First-principles data

- CdZn3Se4 in Amm2, Se vacancy, site 2b at 0.5 0 0.86, in the growth that favours it most: r2SCAN+rVV10 with HSE06 band edges charge-state +2 formation energy (E_F at the VB maximum) -0.10 eV, charge-state +1 formation energy (E_F at the VB maximum) 0.71 eV, charge-state 0 formation energy (E_F at the VB maximum) 1.14 eV, charge-state -1 formation energy (E_F at the VB maximum) 3.29 eV, charge-state -2 formation energy (E_F at the VB maximum) 5.59 eV
- BaSbO(BO3) in Pnma, Te on Sb's site, in the growth that favours it most: r2SCAN with HSE06 band edges charge-state +1 formation energy (E_F at the VB maximum) -1.11 eV, charge-state 0 formation energy (E_F at the VB maximum) 2.05 eV, charge-state -1 formation energy (E_F at the VB maximum) 4.41 eV, charge-state -2 formation energy (E_F at the VB maximum) 7.56 eV, charge-state -3 formation energy (E_F at the VB maximum) 10.29 eV
- La3MgAlS7 in P6_3, hexagonal, zirconium incorporated on the lanthanum sublattice (Zr_La), growth conditions most conducive to defect formation: r2SCAN with HSE06 band edges charge-state +1 formation energy (E_F at the VB maximum) -0.77 eV, charge-state 0 formation energy (E_F at the VB maximum) 1.49 eV, charge-state -1 formation energy (E_F at the VB maximum) 4.49 eV
- ZnGa2Se4 in P-42m, N on Se's site, in the growth that favours it most: r2SCAN with HSE06 band edges (remark: further charges may be stable) charge-state +1 formation energy (E_F at the VB maximum) 3.30 eV, charge-state 0 formation energy (E_F at the VB maximum) 2.71 eV, charge-state -1 formation energy (E_F at the VB maximum) 3.57 eV